Task: estimate the HSE06 result for GdCo2CmO6 (Pmc21).
Answer: computed smallest valence-to-conduction band separation at the same k-point 2.68 eV and computed band gap including spin-orbit coupling 2.12 eV

Task: estimate the PBEsol result for LiRhSn (Cmcm).
Answer: volume 17 Å³ per atom

Task: estimate the rev-vdW-DF2 result for HfTiMoCo (F-43m) (remark: doubtful: it includes the strain energy of another functional's geometry).
Answer: heat of formation -0.2 eV/atom

Q: What does HSE06 give for RbAgO2 (Cmcm)?
A: The computed smallest valence-to-conduction band separation at the same k-point is 3.15 eV.

Task: estimate the r2SCAN result for NbCu3 (P4/nmm) (remark: doubtful).
Answer: electronic density of states near the Fermi level (within about 0.2 eV) 0.495 states/eV per atom

Q: What does r2SCAN+rVV10 give for RbCa2Cl5 (Immm)?
A: The EFG Vzz (Rb) is -3.06 ×10²¹ V/m², the (Vxx − Vyy)/Vzz at the Rb site is 0.55, the size of the Rb NMR quadrupolar coupling CQ is 9.88 MHz, the highest nuclear quadrupole resonance frequency of rubidium is 5.19 MHz, the EFG Vzz (Ca) is -0.97 ×10²¹ V/m² and the (Vxx − Vyy)/Vzz at the Ca site is 0.27.

Q: What does r2SCAN give for potassium orthogermanate (P-1) (at 300 kelvin)?
A: The a-axis phonon thermal conductivity κph is 1.2 W/(m K), the lattice thermal conductivity κl in the b direction is 1.0 W/(m K) and the κph ∥ c is 1.1 W/(m K).

Task: estimate the r2SCAN result for Au8Zn2Si (Immm).
Answer: CIELAB lightness 86, colour parameter a* 2, b* value 8 and chroma C* 9